FeCo2 (P4/mmm) was studied in DFT (r2SCAN), where its volume of the unit cell (6 atoms) equals 67.26 Å³.
monoclinic KSbI$_{4}$ (C2/m) was studied in HSE06+D3(BJ), where its volume of the conventional unit cell (12 atoms) equals 481.7 Å³.
tetragonal AgPN$_{2}$ (I$\bar{4}$2d) was studied in PET-OMAD-S (machine-learned potential), where its unit cell volume (Z = 4) equals 174.6 Å³.
Within rev-vdW-DF2, tetragonal CsBr$_{2}$F (P4/mmm) is found to have a cell volume (4 atoms) of 131.1 Å³.
Within BLYP, tetragonal hafnium silicate (HfSiO$_{4}$) (P$\bar{4}$2$_{1}$m) is found to have a cell volume of 126.7 Å³, a number of formula units Z of 2 and a volume per atom of 10.56 Å³.
Within DFT (PBEsol), trigonal Cu$_{2}$Mg$_{2}$Ba$_{3}$As$_{4}$ (P$\bar{3}$m1) is found to have a unit cell volume (11 atoms) of 276.5 Å³.
Within r2SCAN+rVV10, tetragonal Zr$_{8}$P$_{9}$Se$_{7}$ (P4mm) is found to have a volume of the unit cell of 435.6 Å³ and a number of atoms in the cell of 24.
Within SevenNet-l3i5 (machine-learned potential), trigonal C$_{5}$Si (P3m1) is found to have a unit cell volume (6 atoms) of 42.24 Å³.